DFT results

Crystal & Symmetry & Functional & Remark & Result \\
\hline
triclinic ordered Sn2SiSe1.5S2.5 & P1, #1 & r²SCAN+rVV10 & - & unit cell volume 355.7 Å³; number of atoms in the cell 14 \\
orthorhombic CrO2 & Pnma, #62 & DFT (r2SCAN) & - & unit cell volume 124.0 Å³; number of atoms in the cell 12; volume per atom 10.33 Å³ \\
cubic Sr2Ge & Fm-3m, #225 & hybrid DFT (HSE06) & - & unit cell volume 452.0 Å³; number of atoms in the cell 12 \\
monoclinic Hf2ZrZn3Al6 & C2/m, #12 & r²SCAN+rVV10 & - & unit cell volume 392.3 Å³; number of formula units Z 2; volume per atom 16.34 Å³ \\
NaScGaZr2N5 & P3m1 & DFT (r2SCAN) & - & unit cell volume (10 atoms) 123.7 Å³; volume per atom 12.37 Å³ \\
IrAgCuGa & F-43m & hybrid DFT (HSE06) & - & unit cell volume (Z = 4) 227.2 Å³ \\
tetragonal K4Fe3GaO8 & P-4, #81 & r²SCAN+U & - & unit cell volume 249.8 Å³; number of atoms in the cell 16 \\
tetragonal Rb2Al2PbSn & P4mm, #99 & DFT-PBEsol & - & unit cell volume 192.6 Å³; number of formula units Z 1; volume per atom 32.09 Å³ \\
Ti2Nb2Cu3 & P3m1 & DFT (r2SCAN) & - & unit cell volume (7 atoms) 103.2 Å³ \\
hexagonal CsCdP & P6_3/mmc, #194 & PET-OMAD-S (machine-learned potential) & - & unit cell volume 190.7 Å³; number of formula units Z 2; volume per atom 31.78 Å³ \\
PdAl2 & Pnma & DFT (r2SCAN) & - & unit cell volume 179.4 Å³; number of formula units Z 4 \\
orthorhombic Zr2CuGe4 & Cmcm, #63 & DFT (r2SCAN) & - & unit cell volume 482.4 Å³; number of formula units Z 4; volume per atom 17.23 Å³ \\
monoclinic ZrPt3SSe7 & Cm, #8 & r²SCAN+rVV10 & - & unit cell volume (24 atoms) 538.4 Å³ \\
Si2GeSn & R3m & SevenNet-l3i5 (machine-learned potential) & - & unit cell volume (hexagonal axes) 297.5 Å³; number of atoms in the cell 12; volume per atom 24.79 Å³ \\
monoclinic WMoTe4 & Cm, #8 & vdW-DF-cx & - & unit cell volume 299.0 Å³; number of formula units Z 2; volume per atom 24.92 Å³ \\
monoclinic Pb2SiO4 & C2/c, #15 & DFT (r2SCAN) & - & unit cell volume 1802 Å³; number of atoms in the cell 112 \\
tetragonal Sc5Sb4S & I4/mmm, #139 & DFT (r2SCAN) & - & unit cell volume 479.8 Å³; number of formula units Z 2; volume per atom 23.99 Å³ \\
triclinic C13H11BrO5 & P-1, #2 & r²SCAN+rVV10 & - & unit cell volume 594.6 Å³; number of atoms in the cell 60; volume per atom 9.910 Å³ \\
Si3Ge5 & Cm & DFT (r2SCAN) & - & unit cell volume 346.3 Å³; number of formula units Z 2 \\
SnAgIn & P4/nmm & DFT-PBEsol & - & unit cell volume 133.9 Å³; number of formula units Z 2; volume per atom 22.32 Å³ \\
zinc-blende MgSe & F-43m, #216 & r²SCAN+rVV10 & - & unit cell volume (8 atoms) 208.3 Å³ \\
NiScAlS4 & P2/c & HSE06+D3 & - & unit cell volume (Z = 2) 240.0 Å³ \\
tetragonal Ba2Mn2OSe2F2 & I4/mmm, #139 & DFT (r2SCAN) & - & unit cell volume 357.5 Å³; number of atoms in the cell 18; volume per atom 19.86 Å³ \\
SrYCuSe3 & P21/m & DFT-PBEsol & - & unit cell volume (12 atoms) 292.8 Å³; volume per atom 24.40 Å³ \\
TlSe-type TlInTe2 & - & DFT-PBEsol & - & unit cell volume (16 atoms) 503.9 Å³; volume per atom 31.50 Å³ \\
monoclinic MnAsO4 & C2/c, #15 & DFT (r2SCAN) & - & unit cell volume (Z = 4) 282.7 Å³; volume per atom 11.78 Å³ \\
triclinic Sc3Se2S2 & P-1, #2 & DFT-PBEsol & - & unit cell volume (Z = 1) 142.9 Å³; volume per atom 20.41 Å³ \\
tetragonal Sc5Zr4 & I4/mmm, #139 & DFT (r2SCAN) & - & unit cell volume (18 atoms) 431.5 Å³ \\
trigonal CuGaOSe & P3m1, #156 & PBE+U & - & unit cell volume (Z = 1) 68.06 Å³; volume per atom 17.01 Å³ \\
AgAu2TeSe3Br & Cm & hybrid DFT (HSE06) & doubtful: it relaxed to a cell whose proportions differ from the given one's by over 8% & unit cell volume (Z = 2) 476.5 Å³ \\
In2AlN3 & Cmc21 & DFT (r2SCAN) & - & unit cell volume 326.2 Å³; number of formula units Z 4; volume per atom 13.59 Å³ \\
rhombohedral Sr2MnReO6 & R-3, #148 & r²SCAN+U & - & unit cell volume (hexagonal axes, Z = 3) 383.1 Å³ \\